First-principles data

[SevenNet-l3i5 (machine-learned potential)] Li2AuGa (F-43m): unit cell volume (16 atoms) = 247.0 Å³, volume per atom = 15.44 Å³
[r2SCAN] Sc4TeSe (P21/m): conventional cell volume = 266.4 Å³, number of atoms in the cell = 12, volume per atom = 22.20 Å³
[HSE06] FeGaAlRhO6 (P3m1): unit cell volume (Z = 1) = 101.0 Å³
[PET-OMat-S (machine-learned potential)] Sc2PtAg (P4/mmm): conventional cell volume = 77.10 Å³, number of formula units Z = 1
[r2SCAN+U] Cu2Ti3Nb(PO4)6 (R3): unit cell volume (hexagonal axes, 108 atoms) = 1361 Å³
[r2SCAN] CaTiNb2O8 (I-4m2): unit cell volume (Z = 2) = 313.4 Å³, volume per atom = 13.06 Å³
[LAK] ZnBiAsSe (R3m): conventional cell volume (hexagonal axes, 12 atoms) = 373.0 Å³
[PET-OMat-S (machine-learned potential)] SrTiO3 (R3m): cell volume V (hexagonal axes) = 185.4 Å³, number of formula units Z = 3, volume per atom = 12.36 Å³
[r2SCAN+rVV10] BaPd3O7 (R-3): unit cell volume (hexagonal axes, Z = 6) = 982.7 Å³
[PBEsol] YLuO3 (Pnma): conventional cell volume = 265.5 Å³, number of atoms in the cell = 20
[PBEsol] PtNi3Si2 (P4mm): volume of the conventional unit cell = 71.48 Å³, number of formula units Z = 1
[PBEsol] Ba2In3Si (Amm2): volume of the unit cell = 385.8 Å³, number of atoms in the cell = 12, volume per atom = 32.15 Å³
[r2SCAN] Y2TaP3O (Immm): conventional cell volume (Z = 2) = 277.1 Å³
[r2SCAN] Cr2Os (Fd-3m): cell volume V (Z = 8) = 289.0 Å³
[r2SCAN] Ba3SrSnTeS4 (P4/nmm): cell volume V (20 atoms) = 641.2 Å³
[vdW-DF3-opt2] Co2VSi2 (I4/mmm): cell volume = 121.5 Å³, number of atoms in the cell = 10